Formula; Symmetry; Functional; Result
nickeline (NiAs); P6_3/mmc; r2SCAN; "conventional cell volume 56.33 Å³; number of atoms in the cell 4; volume per atom 14.08 Å³"
TiMoGe; Pmmn; PET-OMAD-S (machine-learned potential); conventional cell volume (Z = 2) 93.44 Å³
Pb2SnZnTe4; Pm; r2SCAN; conventional cell volume (8 atoms) 308.4 Å³
TlSc3S5; C2/m; r2SCAN+rVV10; conventional cell volume (36 atoms) 810.4 Å³
Rb3SiPo3; C2/m; r2SCAN+rVV10; "conventional cell volume 1190 Å³; number of formula units Z 4; volume per atom 42.51 Å³"
Ag2InGaS4; I-42m; HSE06; "conventional cell volume 370.3 Å³; number of atoms in the cell 16"
Sn2Ge3Si3; Cm; PBEsol; "conventional cell volume 388.9 Å³; number of formula units Z 2; volume per atom 24.30 Å³"
Cd2SeTe; Pmn2_1; PBEsol; "conventional cell volume 248.8 Å³; number of formula units Z 2"
RuNiCu; Imm2; r2SCAN; "conventional cell volume (6 atoms) 71.73 Å³; volume per atom 11.95 Å³"
SnS; Cmc2_1; rev-vdW-DF2; conventional cell volume (8 atoms) 196.8 Å³
PtHfIrO6; Pmn2_1; r2SCAN; "conventional cell volume 204.1 Å³; number of formula units Z 2"
Ba4Cd3Sn; R-3m; r2SCAN; conventional cell volume (hexagonal axes, Z = 3) 919.2 Å³
pyrochlore La2Hf2O7; Fd-3m; r2SCAN; "conventional cell volume (Z = 8) 1250 Å³; volume per atom 14.21 Å³"
Sb2SeTe2; C2/m; rev-vdW-DF2; "conventional cell volume 308.8 Å³; number of formula units Z 2"
Cd2NiC10N4O8H14Cl4; P-1; r2SCAN; conventional cell volume (Z = 1) 525.9 Å³
Cd2HgS3; Imm2; Stillinger-Weber (force field); "conventional cell volume 299.2 Å³; number of formula units Z 2"
Mg4In2AsPN8; Pm; PET-OMat-S (machine-learned potential); "conventional cell volume 203.2 Å³; number of formula units Z 1"
AgAu3Ga; P2_1/m; r2SCAN; conventional cell volume (10 atoms) 174.6 Å³
HfZrNbVN4; P1; HSE06; conventional cell volume (Z = 2) 174.0 Å³
Hf4Ti4BiAsSb2; Amm2; OFR2; conventional cell volume (Z = 2) 465.1 Å³
rock-salt TiC; Fm-3m; r2SCAN+D3; "conventional cell volume 80.00 Å³; number of formula units Z 4"
NiMnUO6; P312; r2SCAN+U; "conventional cell volume 98.01 Å³; number of atoms in the cell 9"
AgNiO3; Cmmm; r2SCAN; "conventional cell volume 206.8 Å³; number of formula units Z 4"
ZnNiRhO4; Imma; r2SCAN+U; conventional cell volume (Z = 4) 297.4 Å³
beta1-Ni3Si; -; LAK; "conventional cell volume 43.32 Å³; number of atoms in the cell 4; volume per atom 10.83 Å³"
CuAu; P-3m1; PBEsol; conventional cell volume (Z = 2) 58.28 Å³
ZrAgZnC2; I-4m2; r2SCAN; "conventional cell volume (Z = 2) 189.1 Å³; volume per atom 18.91 Å³"
CuAu-ordered Ga2SbAs; P-4m2; PBEsol; conventional cell volume (4 atoms) 102.2 Å³
SnGe5C2; R3m; PET-OMAD-S (machine-learned potential); "conventional cell volume (hexagonal axes) 442.2 Å³; number of formula units Z 3"
TiNi2B4; Immm; r2SCAN; "conventional cell volume 114.7 Å³; number of formula units Z 2"
δ-WN; -; PBEsol; conventional cell volume (2 atoms) 20.11 Å³
AgP2; P2_1/c; r2SCAN; conventional cell volume (12 atoms) 227.4 Å³